DFT results

According to r2SCAN+rVV10, Ni2P2Se3S3 in P1, triclinic (at 600 kelvin) has a third-order anharmonic force in classically sampled thermal configurations as a percent of the harmonic force of 22, a % of heat-carrying phonon scattering from 4ph processes of 7 and an off-diagonal contribution to lattice thermal conductivity in percent of 4.
At the HSE06 level, ZnNiO(AsO4) in Pnma, orthorhombic shows a maximum magnitude of the atomic-sphere moment μ(Ni) of 1.00 μB and a maximum magnitude of the atomic-sphere moment μ(O) of 0.15 μB.
According to r2SCAN with HSE06 band edges, a Li_{Cd} center in Mg2CdZnS4 in I-42m, tetragonal (remark: further charges may be stable) has an E_ZPL (electron capture, initial charge 0) of 2.59 eV, a Franck–Condon shift for electron capture at charge 0 of 0.68 eV, an average phonon energy ⟨ħω⟩ for electron trapping at a defect of charge 0 of 30 meV, a lower limit of the Huang-Rhys parameter for electron capture at q = 0 of 22.7, a classical nonradiative multiphonon (NMP) barrier for electron capture in charge state 0 of 1.34 eV and an E_em (radiative e⁻ capture, initial charge 0) of 1.91 eV.
At the r²SCAN level, CsCl-type LuHg in Pm-3m, cubic shows a number of electrons in occupied 5d states per Lu atom of 2.5, a normalized first moment of the occupied Lu 5d projected density of states about E_F of -2.56 eV, a number of electrons in occupied 4f states per Lu atom of 14, a normalized first moment of the occupied Lu 4f projected density of states about E_F of -5.79 eV, a number of electrons in occupied 5d states per Hg atom of 9.8 and a normalized first moment of the occupied Hg 5d projected density of states about E_F of -7.99 eV.